Simulation summary

Bi6TeO12 [R-3, rhombohedral] by DFT (r2SCAN) => volume 15.7 Å3/atom
LaGe5 (lanthanum germanide) [Immm, orthorhombic], biaxial ε∥ = +0.75%, (100) plane by PET-OMat-S (machine-learned potential) => volume 21.8 Å3/atom